First-principles data

Calculations on ZrBeSi in P6₃/mmc, hexagonal with DFT (r2SCAN) yield a 300 K resistivity of 8-nm-wide square nanowires calculated with the r²SCAN functional of 58.5 uOhm cm.

Calculations on Eu(CO₃)F in C2, monoclinic with DFT (r2SCAN) yield a first-order pressure coefficient of the electronic gap of 10.7 meV/GPa, a theoretical bandgap volume deformation potential αV of -1.07 eV, a fractional change in magnetic moment per fractional change in volume of 0.27 and a bulk modulus under hydrostatic loading of 99.7 GPa.

With DFT (r2SCAN), we obtain for Na3U3NpN8 in R-3m a shortest Np–N distance of 2.17 Å, a shortest U–N distance of 2.27 Å and a shortest Na–N distance of 2.70 Å.

With HISS, we obtain for VCo3Al2 in P4/mmm (+2.4% uniaxial strain along [001], other dimensions held) (remark: doubtful) an E(ε) − E(0) of 1.462 meV atom⁻¹ and a longitudinal stress in uniaxial tension (+) or compression (−) of 2.477 GPa.

Calculations on CuAu9In2 in P4/mmm with DFT (r2SCAN) yield a shear modulus G of 13.3 GPa, a Young's modulus of 38.6 GPa, a Poisson coefficient of 0.45, a mass density of 16.2 g/cm³, a bulk modulus under hydrostatic loading of 135 GPa and a universal anisotropy index (5G_V/GR + KV/KR − 6) of 0.57.

Calculations on PbCrNbO₆ in P-31c, trigonal with hybrid DFT (HSE06) yield a theoretical VBM–CBM gap of 1.99 eV.

With DFT (r2SCAN), we obtain for Sr₅Si₂N₆ in C2/c, monoclinic (at a temperature of 600 K) a cubic anharmonicity of the forces at classical thermal amplitudes as a percentage of the harmonic term of 20, a 100 × τ_4ph⁻¹/τ_total⁻¹ for heat-carrying modes of 23 and a coherence contribution to lattice thermal conductivity in percent of 43.

With r2SCAN+rVV10, we obtain for C16H11CdIN2O in P-1 a shortest H–C distance of 1.08 Å, a shortest C–O distance of 1.31 Å, a shortest N–C distance of 1.33 Å, a nearest-neighbour spacing d(C–C) of 1.34 Å, a shortest Cd–O distance of 2.25 Å and a shortest Cd–I distance of 2.73 Å.

With HLE17, we obtain for chromium thiochloride (CrSCl) in P3m1, trigonal (at 2 gigapascals) a theoretical VBM–CBM gap of 1.12 eV.

Calculations on Ca₃C₃Se in P-6m2, hexagonal with r2SCAN + spin-orbit coupling yield an undoped conductivity σ divided by scattering time τ at 900 K of 0.0018 ×10¹⁸ per Ω m s.

Calculations on Nb3V in Fm-3m with DFT (r2SCAN) yield an electronic density of states at the Fermi level N(EF) of 0.90 per eV per atom.

Calculations on Pm-3m YPd₃(100) grown on Pm-3m ScF₃(100) with r2SCAN+rVV10 (remark: this method failed a lab check: work of separation) yield a separation work of 0.825 J/m^2.

With DFT (r2SCAN), we obtain for a (001) slab of LaPd₂SbP in P4/nmm, tetragonal (Sb termination above La) a work function of 4.94 eV.

Calculations on LiNpSe₂ in R-3m, rhombohedral with DFT (r2SCAN) yield an average volume per atom of 24.7 Å³ per atom.

Calculations on FePd6Cu2 in Fmmm with DFT (r2SCAN) yield a total magnetic moment per atom of 0.54 μB/atom.

Calculations on Be2SnGeAs4 in I-4 with DFT (r2SCAN) yield a single-crystal elastic constant C16 of 0.2 GPa.

With r2SCAN+rVV10, we obtain for Ba₂Sr₂As₂O in I4/mmm, tetragonal an average self-force constant of Ba of 53 N/m, an average self-force constant of Sr of 97 N/m, an average self-force constant of As of 60 N/m and an average self-force constant of O of 97 N/m.

Calculations on Ti₂PdPtAl₂ in P-6m2, hexagonal with DFT (r2SCAN) yield an electronic density of states at the Fermi level N(EF) of 0.46 per eV per atom.

With HSE06 + spin-orbit coupling, we obtain for Hg₃BeTe₄ in I-42m, tetragonal a σa/τ (undoped, 300 K) of 6.3e-06 ×10¹⁸ per Ω m s, a σa/τ (undoped, 600 K) of 0.0070 ×10¹⁸ per Ω m s, a σa/τ (undoped, 900 K) of 0.092 ×10¹⁸ per Ω m s, a σcc/τ at zero doping and T = 300 K of 5.1e-06 ×10¹⁸ per Ω m s, a σcc/τ at zero doping and T = 600 K of 0.0060 ×10¹⁸ per Ω m s and a σcc/τ at zero doping and T = 900 K of 0.079 ×10¹⁸ per Ω m s.

With r2SCAN+U, we obtain for Tl₂NpF₆ in Cmcm, orthorhombic a convex hull distance ΔE_hull of 0.0 meV atom⁻¹ and a mass density of 8.04 g/cm³.

With r2SCAN+U, we obtain for NaCr(CO₃)(PO₄) in P2₁, monoclinic a convex hull distance ΔE_hull of 80 meV atom⁻¹ and a mass density of 2.73 g/cm³.

With r2SCAN+U+rVV10, we obtain for CsMn₂SnBr₈ in P-3, trigonal a Mn magnetic moment of 4.33 μB and a Sn magnetic moment of -0.20 μB.

With DFT (r2SCAN), we obtain for Ba₂PtRhO₆ in C2/m, monoclinic an average volume of barium atoms by Bader partitioning of 21.9 Å3, an average volume of platinum atoms by Bader partitioning of 12.5 Å3, an average volume of rhodium atoms by Bader partitioning of 11.2 Å3 and an average volume of oxygen atoms by Bader partitioning of 12.0 Å3.

Calculations on InGaAl₂P₂Sb₂ in P2, monoclinic (biaxially strained by +2.4% in the (001) plane, cell otherwise fixed) with DFT (r2SCAN) yield a lowest zone-center optical phonon frequency (negative if imaginary) of 65.04 1/cm.

Calculations on GdSnAl₃ in I4mm, tetragonal with DFT (r2SCAN) yield an average volume per atom of 21.9 Å³ per atom.

Calculations on silicon monophosphide (SiP) in R3m, rhombohedral with r2SCAN+rVV10 yield an average electron effective mass of 0.32 mₑ.

With DFT (r2SCAN), we obtain for LaIr₃AuB in P6/mmm, hexagonal an imaginary part of the interband dielectric function at 3 eV of 16 and an imaginary part of the interband dielectric function at 5 eV of 8.0.

With DFT (r2SCAN), we obtain for Cu₂InSnS₄ in I-42m, tetragonal a zz component of the Cu electric-field-gradient tensor in its principal axis system of -0.48 ×10²¹ V/m², an asymmetry parameter of the electric field gradient at Cu of 0.00, an absolute value of eQV_zz/h at the copper nucleus of 2.56 MHz, a frequency of the uppermost Cu NQR line of 1.28 MHz, a zz component of the In electric-field-gradient tensor in its principal axis system of -2.95 ×10²¹ V/m² and an asymmetry parameter of the electric field gradient at In of 0.00.

Calculations on La₆SnSb₅ in C2/m, monoclinic with r2SCAN+rVV10 yield an electronic density of states at the Fermi level N(EF) of 0.53 per eV per atom.

With DFT (r2SCAN), we obtain for AgIrF₆ in R-3, rhombohedral an average volume per atom of 14.5 Å³ per atom.

With hybrid DFT (HSE06), we obtain for the (010) surface of Sr2C3 in Fdd2 (ending in Sr over C, from the bulk band edges) an E_vac − E_CBM of 0.67 eV.

Calculations on Sn₃Ge₈Si in P3m1, trigonal with AM05 yield a formation energy from the elements of 0.07 eV/atom.